At the r2SCAN, at 300 K with vibrations level, alunite (KAl3(SO4)2(OH)6) shows a volume of the conventional unit cell (hexagonal axes, Z = 3) of 744.9 Å³ and a volume per atom of 9.550 Å³. At the DFT-r2SCAN level, Pt4Sn3Ge (P63/mmc) shows a volume of the conventional unit cell of 314.4 Å³ and a number of formula units Z of 2. According to SevenNet-0 (machine-learned potential), HfTiTa2Cr2 intermetallic (C2/m, No. 12) has a volume of the conventional unit cell of 196.9 Å³ and a number of formula units Z of 2. According to DFT-PBEsol, Ga5P2As2Sb (Imm2, No. 44) has a volume of the conventional unit cell (20 atoms) of 453.4 Å³. According to Stillinger-Weber (force field), Hg2ZnS2Se (P3m1, No. 156) has a volume of the conventional unit cell of 145.4 Å³ and a number of atoms in the cell of 6. According to DFT-PBEsol, SnHfO3 (R3m) has a volume of the conventional unit cell (hexagonal axes) of 213.1 Å³ and a number of atoms in the cell of 15. At the rev-vdW-DF2 level, TeCl4 (I4_1/amd, No. 141) shows a volume of the conventional unit cell (80 atoms) of 2347 Å³. At the PBE+U level, the bismuth indium manganese oxide BiInMn2O6 (R3, No. 146) shows a volume of the conventional unit cell (hexagonal axes) of 372.6 Å³, a number of atoms in the cell of 30 and a volume per atom of 12.42 Å³. At the LAK level, MgVRh2 intermetallic (Fm-3m, No. 225) shows a volume of the conventional unit cell of 232.8 Å³ and a number of atoms in the cell of 16. According to PET-OMat (a learned potential that was trained on PBE), at its own relaxed structure and not DFT's, CaB4O7 (P21/c) has a volume of the conventional unit cell (Z = 8) of 990.7 Å³. According to MACE-MPA-0 (machine-learned potential), Be3HgS2Te2 (R3m, No. 160) has a volume of the conventional unit cell (hexagonal axes) of 521.2 Å³ and a number of formula units Z of 3. According to DFT-r2SCAN, the yttrium tantalum oxide YTaO4 (P2_1/c, No. 14) has a volume of the conventional unit cell of 157.1 Å³ and a number of formula units Z of 2.